- YHg in #221: DFT-r2SCAN rms displacement along one axis at 298 K (Y) 0.105 Å, rms displacement along one axis at 298 K (Hg) 0.130 Å
- 12R-Ba4ZrRu3O12: DFT-r2SCAN rms displacement along one axis at 298 K (Ba) 0.093 Å, rms displacement along one axis at 298 K (Zr) 0.063 Å, rms displacement along one axis at 298 K (Ru) 0.062 Å, rms displacement along one axis at 298 K (O) 0.092 Å
- AgZnRhF6 in #163: DFT-r2SCAN rms displacement along one axis at 298 K (Ag) 0.124 Å, rms displacement along one axis at 298 K (Zn) 0.119 Å, rms displacement along one axis at 298 K (Rh) 0.105 Å, rms displacement along one axis at 298 K (F) 0.140 Å
- ZnB2C8N8 in P-3m1: r2SCAN+rVV10 rms displacement along one axis at 298 K (Zn) 0.136 Å, rms displacement along one axis at 298 K (B) 0.132 Å, rms displacement along one axis at 298 K (C) 0.148 Å, rms displacement along one axis at 298 K (N) 0.181 Å